DFT results

1. cubic BaSiF6 (barium fluosilicate) (space group Fm-3m, no. 225): N12 cell volume V 613.4 Å³, number of formula units Z 4, volume per atom 19.17 Å³
2. orthorhombic EuNi3C (space group Imma, no. 74): PBE+U unit cell volume 280.2 Å³, number of formula units Z 4
3. RbPb2Br5 (space group I4/mcm): BLYP unit cell volume (32 atoms) 1258 Å³
4. C14 Laves phase NbFe2 (space group P6_3/mmc, no. 194): r2SCAN unit cell volume 164.6 Å³, number of formula units Z 4, volume per atom 13.72 Å³